compound; space group; method; result
hafnon (hafnium silicate); -; r2SCAN; "volume of the conventional unit cell 258.0 Å³; number of atoms in the cell 24"
NaLuMg6S8; P-3m1; HSE06; volume of the conventional unit cell (16 atoms) 361.6 Å³
InAlGa2As3Sb; Cm; MACE-MPA-0 (machine-learned potential); "volume of the conventional unit cell 424.0 Å³; number of formula units Z 2; volume per atom 26.50 Å³"
AgHg2InSe4; I-42m; SevenNet-l3i5 (machine-learned potential); "volume of the conventional unit cell 480.5 Å³; number of formula units Z 2; volume per atom 30.03 Å³"
Cs4Na2Li2TeSe3; Fmm2; B3LYP; "volume of the conventional unit cell 1695 Å³; number of atoms in the cell 48; volume per atom 35.32 Å³"
cubic antiperovskite Sr3GeO; Pm-3m; HSE06; volume of the conventional unit cell (5 atoms) 128.5 Å³
TaW3Se7Te; P3m1; rVV10; "volume of the conventional unit cell (Z = 1) 268.1 Å³; volume per atom 22.34 Å³"
lithium zinc antimonide; F-43m; r2SCAN+rVV10; "volume of the conventional unit cell 240.8 Å³; number of formula units Z 4; volume per atom 20.07 Å³"